With MEAM (force field), we obtain for Ni₃Co₃FeMn (No. 66) (biaxially strained by +1% in the (001) plane) an average volume per atom of 11.3 Å^3/atom.

With r2SCAN meta-GGA, we obtain for Mn₂NiN₂ (No. 139) a Ni 3d PDOS at EF (states/eV/Ni atom) of 0.55, a Mn 3d PDOS at EF (states/eV/Mn atom) of 0.16 and a N 2p PDOS at EF (states/eV/N atom) of 0.086.

With r2SCAN+U, we obtain for La2FeGaO6 (P21/c) a magnetic moment of 0.00 Bohr magnetons per atom.

With PBEsol, with the gap widened to HSE06's, we obtain for NbTl₂RbO₄ (No. 44) a high-frequency dielectric constant with the band gap corrected to the HSE06 value of 3.6 and a static dielectric constant ε0 with a scissor correction to the HSE06 gap of 11.4.

With HSE06 hybrid DFT, we obtain for TaY₂NaO₆ (No. 146) a calculated smallest direct gap of 6.21 eV, a calculated SOC-corrected band gap of 6.13 eV and a calculated minimum direct band gap with spin-orbit coupling of 6.15 eV.

With r2SCAN meta-GGA, we obtain for Ag₄PtSr (No. 187) a DOS within ~0.2 eV of EF of 0.294 states/eV per atom.

Calculations on Zn₂CaP₂ (No. 164) with r2SCAN shifted to the HSE06 gap yield a calculated absorption threshold measured from the band-gap energy of 1.10 eV, a direct absorption edge (α = 10 μm⁻¹) of 3.12 eV, a linear absorption coefficient (direct transitions, 589 nm) of 0.11 per μm and an ideal solar cell efficiency η (thickness L = 0.5 μm, direct absorption) of 7.6 %.

With r2SCAN meta-GGA, we obtain for W2Mo2CrC5 (Cm) an average volume per atom of 10.0 Å^3/atom.

Calculations on VAgCaO₄ (No. 62) (at T = 300 K) with r2SCAN meta-GGA yield a size of cubic forces relative to harmonic forces in per cent for classical thermal motion of 16.

With r2SCAN+U, we obtain for TiCrO₄ (No. 14) an elastic constant C11 of 361 GPa, an elastic constant C12 of 206 GPa, an elastic constant C13 of 160 GPa, an elastic constant C22 of 313 GPa, an elastic constant C23 of 183 GPa and an elastic constant C33 of 422 GPa.

With r2SCAN+rVV10 with HSE06 band edges, we obtain for As vacancy in Rb2AgAs3Se6 (P21/c) (site 4e at 0.39 0.16 0.51, in the growth that favours it most) (remark: further charges may be stable) a defect formation enthalpy with the Fermi energy at midgap of 0.83 eV.

Calculations on Li3CuFe2O6 (C2/m) with r2SCAN+U yield a hole effective mass along [010] of 1.1 mₑ and a mh* at 22° from [101] of 3.3 mₑ.

With r2SCAN meta-GGA, we obtain for PtIr₇ (No. 225) a reflectance at 450 nm of 75 %, a reflectance at 550 nm of 74 %, a reflectance at 633 nm of 76 % and a reflectance at 650 nm of 76 %.

Calculations on ZnCd₄SeTe₄ (No. 119) (biaxially strained by -1.5% in the (001) plane) with Stillinger-Weber (force field) yield an average volume per atom of 31.0 Å^3/atom.

With r2SCAN meta-GGA, we obtain for AlAu₃Ti (No. 221) a N(EF) with SOC of 0.59 per eV per atom.

Calculations on SmCs₃P₂S₈ (No. 14) with r2SCAN+rVV10 yield a hole effective mass along [010] of 0.74 mₑ and a mh* (6° from a*) of 8.6 mₑ.